Simulation summary

La5Pd2Ge5 (No. 12); DFT (r2SCAN); intensity reflection coefficient at 450 nm 47 %; intensity reflection coefficient at 550 nm 45 %; intensity reflection coefficient at 633 nm 46 %; intensity reflection coefficient at 650 nm 47 %
Ti5Fe4Pt (P4/mmm); DFT (r2SCAN); wavelength of the dip in reflectivity 500 nm; reflectance R(λ_dip) 46 %
Sr5CaAl2O8F2 (No. 42); DFT (r2SCAN); longitudinal piezoelectric e constant maximised over direction 0.34 C/m²; largest longitudinal piezoelectric modulus d 2.6 pC/N; largest piezoelectric shear constant d 4.1 pC/N; absolute value of the hydrostatic piezoelectric charge coefficient 0.5 pC/N; maximum g33 over all directions 18.2 mV m/N; max. thickness-mode k² 0.5 %
Chevrel-phase PbMo6Se8; DFT (r2SCAN); calculated band gap including spin-orbit coupling 0.00 eV; vs expt.: band gap 0 eV (Chevrel phase, a metal, no gap)
tetragonal AgTaF6 (102) with an orthorhombic Ca2SiO4 (100) overlayer; r2SCAN+rVV10; interfacial work of separation 1.14 J/m²; shortest interatomic distance across the interface 2.26 Å; interface dipole (ID) -3.40 eV
RhAl3 (No. 63); DFT (PBEsol); incompressibility 130 GPa
Ba2NpMoO6 (No. 87); r2SCAN+U shifted to the HSE06 gap; ordinary refractive index at 589 nm 3.19; refractive index nc at 589 nm 2.55
C18H20Au2N8 (No. 2); r2SCAN+rVV10; shortest N–H bond length 1.03 Å; shortest C–H bond length 1.08 Å; shortest C–N bond length 1.16 Å; closest C–C contact distance 1.38 Å; shortest Au–C bond length 1.97 Å